Simulation summary

| compound | symmetry | functional | calculated band gap [eV] |
|---|---|---|---|
| In<sub>3</sub>GaP<sub>2</sub>Sb<sub>2</sub> | Cm | DFT-LDA | 0.0 |
| Gd<sub>3</sub>Ta<sub>2</sub>N<sub>6</sub> | I4/mmm | r²SCAN | 0.0 |
| Cu<sub>2</sub>HgPbS<sub>2</sub>Te<sub>2</sub> | Fmm2 | HSE | 0.0 |
| Sn<sub>4</sub>(PO<sub>4</sub>)<sub>3</sub> | R3c | HSE | 0.0 |